Computed values

Ti3Rh (Fm-3m) by MS0 (remark: not the ground state) => mean density of states in a window of roughly ±0.2 eV centred on EF 0.591 states/eV per atom, mean carrier speed at the Fermi energy 2.329 10⁵ m/s, spin polarization near the Fermi level -65.00 %, maximum local spin moment 1.388 μ_B
Ta-Al compound Ta2Al3 (C2/m) by HISS => mean density of states in a window of roughly ±0.2 eV centred on EF 0.271 states/eV per atom
Co-Ni compound Co5Ni3 (Cmmm) by GGA-PBEsol => mean density of states in a window of roughly ±0.2 eV centred on EF 1.096 states/eV per atom, spin polarization near the Fermi level -71.84 %, maximum local spin moment 1.636 μ_B
Cd6SnSiNF (F-43m), on the lattice of Ca6SnSiNF by vdW-DF3-opt1 (remark: doubtful) => mean density of states in a window of roughly ±0.2 eV centred on EF 0.386 states/eV per atom
Ca2FeO3 (Immm) by GGA-PBEsol => mean density of states in a window of roughly ±0.2 eV centred on EF 0.499 states/eV per atom, spin polarization near the Fermi level -77.69 %, maximum local spin moment 2.312 μ_B
Nb-Ti-Al compound NbTiAl (Imma), on the lattice of NbVAl by HSE06 => mean density of states in a window of roughly ±0.2 eV centred on EF 0.672 states/eV per atom
Ru-Al compound RuAl3 (P6_3/mmc), +2% biaxial strain in the (11-20) plane by r²SCAN+rVV10 (remark: doubtful: the average over energy may be far from the value at the Fermi level itself, and can even change the other way) => mean density of states in a window of roughly ±0.2 eV centred on EF 0.240 states/eV per atom
Ti-Nb-Mo compound TiNb2Mo3 (Cmm2), (010) facet, 6.8 Å film by LDA => mean density of states in a window of roughly ±0.2 eV centred on EF 1.349 states/eV per atom
V-Rh compound VRh7 (P-6m2) by optB86b-vdW => mean density of states in a window of roughly ±0.2 eV centred on EF 1.191 states/eV per atom
lanthanum platinum arsenide La2PtAs2 (P6_3/mmc), (10-10) facet, 7.5 Å film by GAM => mean density of states in a window of roughly ±0.2 eV centred on EF 0.507 states/eV per atom
uranium bismuth nitride U2BiN2 (I4/mmm) by GGA-PBEsol => mean density of states in a window of roughly ±0.2 eV centred on EF 1.648 states/eV per atom, spin polarization near the Fermi level 96.09 %, maximum local spin moment 1.183 μ_B
Hf2Si (P-62m) by LDA => mean density of states in a window of roughly ±0.2 eV centred on EF 0.486 states/eV per atom, relative total energy (I4/mcm phase taken as zero) 76.35 meV atom⁻¹